Calculated properties

r2SCAN meta-GGA run on Pd₂CrSe₂ (Ibam, No. 72) finished: (ρλ)_max (worst transport axis) = 62.1 ×10⁻¹⁶ Ω m²
r2SCAN meta-GGA run on wurtz-stannite Ag₂CdSiS₄ finished: Fröhlich polaron constant α of conduction electrons = 0.612, electron polaron stabilization energy = 19 meV, conduction-band polaron mass = 0.25 m₀, dimensionless Fröhlich hole–phonon coupling constant = 1.32, binding energy E_pol of a hole polaron = 42 meV, hole polaron effective mass = 1.3 m₀
DFT (PBEsol) run on Ag₆In₂BiSb (P6̄m2, No. 187) finished: electronic density of states near the Fermi level (within about 0.2 eV) = 0.420 states/eV per atom
r2SCAN meta-GGA run on Ba₂AgTeO₆ (Fm3̄m, No. 225) finished: cell volume per atom = 14.6 Å3/atom
r2SCAN+SOC run on Nb4W3Mo2 (P-3m1), (10-10) surface, 11.7 Å film (remark: doubtful: it includes the strain energy of another functional's geometry) finished: surface energy per unit area = 3.22 J/m^2
r2SCAN meta-GGA run on infinite-layer SrCuO₂, Cu 2p XPS peak, reference: copper, in space group 225 finished: binding energy relative to the Fermi level = 931.71 eV, core-electron binding energy shift (ΔCEBE) = -0.99 eV, initial-state core-level shift = 0.20 eV, screening correction to the initial-state core-level shift = -1.19 eV
r2SCAN + spin-orbit coupling run on Ag₂CuAsO₄ (P1, No. 1) (remark: The undoped crystal's own electrons and holes change the coefficient by 10 μV/K or more up to 10¹⁸ per cm³ at 300 K, up to 10²⁰ at 600 K and up to 10²¹ at 900 K, and the second set's often at heavier doping and lower temperature too. Those values, of which some even have their sign reversed, hang on the gap, and on giving electrons and holes the same relaxation time. r2SCAN usually makes a gap too narrow. HSE06 gives these bands a gap of 1.07 eV) finished: Seebeck coefficient at zero doping and T = 300 K = -328 μV/K, Seebeck coefficient at zero doping and T = 600 K = -214 μV/K, Seebeck coefficient at zero doping and T = 900 K = -183 μV/K
r2SCAN + spin-orbit coupling run on wurtzite InP (P6₃mc, No. 186), p-type transport finished: thermopower S with 1e+18 carriers/cm³ at 900 K = 665 μV/K, thermopower S with 1e+19 carriers/cm³ at 900 K = 470 μV/K, thermopower S with 1e+20 carriers/cm³ at 900 K = 278 μV/K, thermopower S with 1e+21 carriers/cm³ at 900 K = 118 μV/K
r2SCAN+rVV10 run on Nb2SeS3 (P3m1) finished: optical dielectric constant (real part, 633 nm) = 10, absorptive part ε_2 of the complex permittivity for 633 nm light = 6.1
r2SCAN meta-GGA run on Pt₅InSn (P4/mmm, No. 123) finished: DOS(E_F) = 0.40 per eV per atom
HSE06 hybrid DFT run on K₂TiTaO₆ (Fm3̄m, No. 225) finished: electronic density of states near the Fermi level (within about 0.2 eV) = 0.397 states/eV per atom, modulus of rigidity (Hill average) = 112.7 GPa, isotropic Young's modulus in the Voigt–Reuss–Hill (VRH) scheme = 281.0 GPa, elastic tensor component C11 = 380.0 GPa, elastic tensor component C12 = 86.90 GPa, elastic tensor component C44 = 94.52 GPa
r2SCAN meta-GGA run on PdAu5Zn6 (Cmmm) finished: Im ε_inter at ħω = 3 eV = 9.6, Im ε_inter at ħω = 5 eV = 4.5
r2SCAN+U run on mcbirneyite (Cu₃V₂O₈) (remark: without scattering by spins) finished: lattice thermal conductivity along the a axis at 300 K from the Boltzmann transport equation with r2SCAN+U = 3.06 W/(m·K), κ_lat,b (300 K, BTE, r²SCAN+U) = 1.99 W/(m·K), κ_ph ∥ c (300 K, BTE, r2SCAN with Hubbard U) = 2.80 W/(m·K), largest principal value of the r2SCAN+U BTE lattice thermal conductivity tensor at 300 K = 3.80 W/(m·K), orientation-averaged κ_ph at 300 K with all elements monoisotopic (Boltzmann transport, r2SCAN with a Hubbard U correction) = 2.62 W/(m·K)
MS-PBEl run on Zn₂GaGe (Pmma, No. 51) (remark: doubtful: it includes the strain energy of another functional's geometry) finished: formation energy = 0.10 eV/atom
DFT-LDA run on ordered Hg₀.₅Cd₀.₅I₂ (I4̄, No. 82) finished: K_0 = 14 GPa
r2SCAN meta-GGA run on Ba4Pt2Au5 (P2/m) finished: mean atoms-in-molecules (AIM) charge on Ba = 1.35 e, mean atoms-in-molecules (AIM) charge on Pt = -0.91 e, mean atoms-in-molecules (AIM) charge on Au = -0.72 e